| Crystal | Space group | Method | Calculated bandgap energy [eV] |
|---|---|---|---|
| rock-salt MgS | Fm-3m | DFT-PBEsol | 2.7 |